Computed values

* monoclinic PdAlTe₄ in C2/m: r2SCAN+rVV10 exfoliation energy without relaxing the layer 44.0 meV/Å², layer spacing in the crystal 5.50 Å, shortest contact between layers 3.41 Å